Calculated properties

GaAl2N2P (Cm) (+1.2% biaxial strain in the (100) plane) was studied in GGA-PBEsol, where its lowest optical phonon at the zone centre (negative if imaginary) equals 151.0 cm⁻¹, its mean lattice thermal conductivity at 300 K equals 41.92 W/(m K) and its mean lattice thermal conductivity at 300 K with a single isotope of each element equals 43.06 W/(m K).